Calculated properties

We ran PET-OMat-S (machine-learned potential) on Mo8CrW in P-1 and found that its conventional cell volume (Z = 1) is 154.5 Å³.

When CsLiSnS2 in C2/m, No. 12 is calculated with DFT (PBEsol), the cell volume (Z = 4) is 556.9 Å³.

We ran r2SCAN meta-GGA on La2ZnO4 in P42/ncm, No. 138 and found that its cell volume is 393.7 Å³ and its number of formula units Z is 4.

When tetragonal WSi2 in I4/mmm, No. 139 is calculated with PET-OMat-S (machine-learned potential), the unit cell volume is 82.04 Å³ and the number of atoms in the cell is 6.

When Ti2NbC3 in P-3m1 is calculated with r2SCAN meta-GGA, the unit cell volume (Z = 1) is 63.12 Å³.

We ran DFT (PBEsol) on VMoBr6 in R-3, No. 148 and found that its volume of the conventional unit cell (hexagonal axes) is 598.6 Å³, its number of atoms in the cell is 24 and its volume per atom is 24.94 Å³.

When Sr4ZnMg in P4/mmm, No. 123 is calculated with MACE-MPA-0 (machine-learned potential), the unit-cell volume is 240.5 Å³ and the number of atoms in the cell is 6.

We ran EAM (force field) on PtPd15 in P-6m2, No. 187 and found that its conventional cell volume (16 atoms) is 236.9 Å³.

We ran r2SCAN meta-GGA on Hf6Si2P in P-62m, No. 189 and found that its unit-cell volume is 166.0 Å³ and its number of atoms in the cell is 9.

When C22H30O6S2 in P-1 is calculated with r2SCAN+rVV10, the unit cell volume (60 atoms) is 524.4 Å³.

When Th2O2S in P-3m1 is calculated with r2SCAN meta-GGA, the conventional cell volume is 726.8 Å³ and the number of formula units Z is 8.

We ran HSE06 hybrid DFT on NaPrMn2O6 in R32, No. 155 and found that its unit cell volume (hexagonal axes) is 310.2 Å³ and its number of atoms in the cell is 30.

When TcCu49Ge6 in Pm is calculated with r2SCAN meta-GGA, the volume of the unit cell (Z = 1) is 665.8 Å³ and the volume per atom is 11.89 Å³.

When CuHgSiPS2 in P21, No. 4 is calculated with HSE06 hybrid DFT, the unit cell volume (24 atoms) is 483.6 Å³.

We ran optB88-vdW on TiN and found that its unit-cell volume (8 atoms) is 76.81 Å³ and its volume per atom is 9.601 Å³.

We ran DFT (PBEsol) on dhcp Pd and found that its cell volume is 58.39 Å³ and its number of atoms in the cell is 4.

We ran DFT-LDA on CO2 in Cmce, No. 64 and found that its volume of the conventional unit cell (Z = 4) is 148.9 Å³ and its volume per atom is 12.41 Å³.

We ran optB86b-vdW on BaSnS2 in P21/c, No. 14 and found that its unit cell volume (Z = 4) is 458.6 Å³.

We ran DFT (PBE) on ZnSnO3 in C2/m, No. 12 and found that its unit cell volume (Z = 4) is 265.6 Å³.

When NaSbF6 in R-3, No. 148 is calculated with PBEsol+D3(BJ), the unit cell volume (hexagonal axes, Z = 3) is 345.4 Å³ and the volume per atom is 14.39 Å³.

We ran r2SCAN meta-GGA on Pr5NiPb3 in P63/mcm and found that its unit cell volume is 553.1 Å³ and its number of formula units Z is 2.

We ran r2SCANh on Ag16Cd7PdGe8S32 in P1, No. 1 and found that its unit cell volume is 1460 Å³ and its number of formula units Z is 1.

We ran r2SCAN meta-GGA on tetragonal BaTiO3 and found that its volume of the conventional unit cell is 64.66 Å³, its number of atoms in the cell is 5 and its volume per atom is 12.93 Å³.

We ran DFT (PBEsol) on HgGeSe in P3m1, No. 156 and found that its unit cell volume is 69.39 Å³ and its number of atoms in the cell is 3.